DFT results

According to DFT-HSE06, BaLaSe2F (space group P4/nmm, #129) has a calculated minimum direct band gap of 1.000 eV.